compound & space group & system & functional & remark & result \\
\hline
BaSi7P10 & P1 & interstitial Ba & r2SCAN with HSE06 band edges & further charges may be stable & (2+/+) level relative to the valence band maximum 1.27 eV; (2+/+) level's depth below the conduction band minimum 0.11 eV; (+/0) level relative to the valence band maximum 1.35 eV; (+/0) level's depth below the conduction band minimum 0.03 eV \\
Ca$_2$SrP$_2$ & P$\bar{3}$m1 & Ca self-interstitial (Ca$_\text{i}$) & r2SCAN+rVV10 with HSE06 band edges & further charges may be stable & (2+/+) level relative to the valence band maximum 2.07 eV; (2+/+) level's depth below the conduction band minimum 0.25 eV; (+/0) level relative to the valence band maximum 2.26 eV; (+/0) level's depth below the conduction band minimum 0.06 eV \\
AlMg$_2$AgSe$_4$ & I$\bar{4}$2m & H at an interstitial site (H$_\text{i}$) & r2SCAN+rVV10 with HSE06 band edges & further charges may be stable & (+/-) level relative to the valence band maximum 1.65 eV; (+/-) level's depth below the conduction band minimum 1.25 eV \\
Mg$_3$SrSiN$_4$ & I4$_1$/a & Co dopant on a Mg site (Co$_\text{Mg}$), frac. coords [0.02, 0.41, 0.56], Wyckoff symbol 16f & r2SCAN with HSE06 band edges & - & (2+/+) level relative to the valence band maximum 0.37 eV; (2+/+) level's depth below the conduction band minimum 3.39 eV; (+/0) level relative to the valence band maximum 1.31 eV; (+/0) level's depth below the conduction band minimum 2.46 eV; (0/-) level relative to the valence band maximum 2.67 eV; (0/-) level's depth below the conduction band minimum 1.09 eV \\
Bi$_3$LaTe$_6$ & P2$_1$/m & Mg dopant on a La site (Mg$_\text{La}$) & r2SCAN+rVV10 with HSE06 band edges & - & (+/-) level relative to the valence band maximum 0.18 eV; (+/-) level's depth below the conduction band minimum 0.95 eV \\
zinc-blende InP & F-43m & Cd on In's site next to Zn on In's site & HSE06 & the host may rearrange around Cd_In–Zn_In(0); Cd_In–Zn_In(-1) may not be converged & (0/-) level relative to the valence band maximum 0.19 eV; (0/-) level's depth below the conduction band minimum 1.16 eV \\
K2Ca6Si4O15 & P2/c & Ca vacancy, site 2e at 0 0.7 0.25 & HSE06 & further charges may be stable & (0/-) level relative to the valence band maximum 1.00 eV; (0/-) level's depth below the conduction band minimum 5.65 eV; (-/2-) level relative to the valence band maximum 1.10 eV; (-/2-) level's depth below the conduction band minimum 5.56 eV \\
Sm$_2$O$_2$CN$_2$ & P$\bar{3}$m1 & N self-interstitial (N$_\text{i}$) & HSE06 & further charges may be stable; 4f levels left out & (0/-) level relative to the valence band maximum 2.40 eV; (0/-) level's depth below the conduction band minimum 2.65 eV; (-/2-) level relative to the valence band maximum 3.48 eV; (-/2-) level's depth below the conduction band minimum 1.57 eV; (2-/3-) level relative to the valence band maximum 3.52 eV; (2-/3-) level's depth below the conduction band minimum 1.53 eV \\
monoclinic lanthanum tantalate & - & Ta self-interstitial (Ta$_\text{i}$) & r2SCAN with HSE06 band edges & further charges may be stable & (5+/3+) level relative to the valence band maximum 3.90 eV; (5+/3+) level's depth below the conduction band minimum 1.13 eV; (3+/2+) level relative to the valence band maximum 4.18 eV; (3+/2+) level's depth below the conduction band minimum 0.85 eV; (2+/+) level relative to the valence band maximum 4.21 eV; (2+/+) level's depth below the conduction band minimum 0.81 eV \\
AgCuHgGeS4 & I-4 & Li on Hg's site & r2SCAN with HSE06 band edges & - & (0/-) level relative to the valence band maximum 0.04 eV; (0/-) level's depth below the conduction band minimum 0.99 eV \\
inverse spinel magnesium gallate & Imma & Zn dopant on a Ga site (Zn$_\text{Ga}$), Wyckoff position 4e at (0, 0.25, 0.63) & HSE06 & further charges may be stable & (0/-) level relative to the valence band maximum 0.86 eV; (0/-) level's depth below the conduction band minimum 3.69 eV \\
rubidium hexachloroplatinate(IV) & Fm$\bar{3}$m & Nd dopant on a Pt site (Nd$_\text{Pt}$) & r2SCAN+rVV10 with HSE06 band edges & 4f levels left out & (0/-) level relative to the valence band maximum 1.10 eV; (0/-) level's depth below the conduction band minimum 2.05 eV \\
titanium pyroarsenate & C2/c & Ti self-interstitial (Ti$_\text{i}$) & HSE06 & - & (4+/3+) level relative to the valence band maximum 2.10 eV; (4+/3+) level's depth below the conduction band minimum 2.48 eV; (3+/2+) level relative to the valence band maximum 3.90 eV; (3+/2+) level's depth below the conduction band minimum 0.68 eV \\
Sn$_2$MgO$_5$ & Cmcm & Fe dopant on a Sn site (Fe$_\text{Sn}$) & r2SCAN with HSE06 band edges & further charges may be stable & (+/0) level relative to the valence band maximum 1.34 eV; (+/0) level's depth below the conduction band minimum 2.26 eV; (0/-) level relative to the valence band maximum 2.13 eV; (0/-) level's depth below the conduction band minimum 1.47 eV \\
luzonite-type In$_{0.75}$Ga$_{0.25}$As & P$\bar{4}$3m & O dopant on an As site (O$_\text{As}$) & r2SCAN+rVV10 with HSE06 band edges & - & (+/0) level relative to the valence band maximum 0.58 eV; (+/0) level's depth below the conduction band minimum 0.00 eV \\
Hf2N2S & Immm & interstitial Hf & r2SCAN with HSE06 band edges & further charges may be stable & (4+/3+) level relative to the valence band maximum 0.99 eV; (4+/3+) level's depth below the conduction band minimum 2.22 eV; (3+/2+) level relative to the valence band maximum 1.31 eV; (3+/2+) level's depth below the conduction band minimum 1.90 eV; (2+/+) level relative to the valence band maximum 2.19 eV; (2+/+) level's depth below the conduction band minimum 1.02 eV \\